[DFT (LDA)] Ba2CaWO6 (barium calcium tungsten oxide) [I4/m], -3% equibiaxial strain in (110) (remark: doubtful): hole mass (harmonic mean over directions) = 2.684 m_e
[WC] WMoS2Se2 [P3m1], at a pressure of 1.5 GPa: hole mass (harmonic mean over directions) = 0.730 m_e